DFT results

K$_{3}$Gd$_{3}$O$_{5}$NH (#36); r2SCAN+U ΔSCF, scaled to measurement; predicted lowest Ce³⁺ 4f → 5d excitation energy: 2.25 eV
Cr$_{0.25}$V$_{0.75}$B (#63), randomly substituted solid solution; r2SCAN; cell volume per atom: 8.8 Å³ per atom
Lu$_{3}$BiTi$_{4}$O$_{14}$ (#166); r2SCAN+U; D$_{calc}$: 7.43 g/cm³; decomposition energy ΔE$_{d}$ (compound minus competing phases): 25 meV/atom
Ca$_{2}$PtZn$_{2}$ (#12); r2SCAN; bandwidth of hyperbolic dispersion: 0.00 eV; mean ε2 over 800–2500 nm (interband only, no Drude term): 36
YNiGe (#62); r2SCAN; formation energy: -0.83 eV/atom
Ba2MgBiAs (Cmc21), at 300 K; r2SCAN+rVV10; frequency below which phonons contribute 50% of κ$_{L}$ in 100 nm grains: 43 cm^-1; frequency below which phonons contribute 90% of κ$_{L}$ in 100 nm grains: 97 cm^-1
ZrZnBi$_{2}$ (#139); r2SCAN+rVV10; magnetic moment: 0.00 μB per atom
Zr6GaP2 (P-62m); r2SCAN; mean atoms-in-molecules (AIM) charge on Zr: 0.97 e; mean atoms-in-molecules (AIM) charge on Ga: -1.85 e; mean atoms-in-molecules (AIM) charge on P: -1.98 e
YScO3 (P63cm), Mg on Y's site, site 4b at 1/3 2/3 0.04, in the growth that favours it most; r2SCAN with HSE06 band edges (remark: further charges may be stable); E$_{form}$ at the VBM (q = +1): 1.93 eV; E$_{form}$ at the VBM (q = 0): 2.63 eV; E$_{form}$ at the VBM (q = -1): 3.65 eV
CdInSbTe (R3m); r2SCAN; frequency of the lowest Γ-point optical mode (negative values denote imaginary frequencies): 31.14 cm^-1
B2 IrAl, germanium replacing iridium (GeIr), substitution level 1/16; r2SCAN+SOC; average DOS within approximately ±0.4 eV of the Fermi level: 0.246 states/eV per atom
Cs$_{4}$PbCl$_{6}$ (#167); r2SCAN and r2SCAN+rVV10; ε$_{∞}$: 2.76; phonon contribution to the static permittivity: 4.36; refractive index: 1.66; linear birefringence: 0.015; sub-bandgap reflectance: 0.062; electronic polarisability: 35.9 Å³ per formula unit
magnesium dimolybdate (MgMo$_{2}$O$_{7}$) (#4); HSE06; calculated direct band gap: 5.17 eV; calculated SOC-corrected band gap: 5.12 eV
Hf$_{2}$CrN$_{3}$ (#71), (001) in-plane biaxial strain of +1.5%, no out-of-plane cell relaxation; r2SCAN+rVV10; magnetic moment: 0.44 μB per atom
TaMn$_{2}$ (#194); r2SCAN; magnetic moment: 0.00 μB per atom
Sc$_{4}$BiPSe$_{2}$ (#10); r2SCAN; CIELAB lightness: 65; a*: 0.00; CIELAB b*: 0.00; C*$_{ab}$: 0.00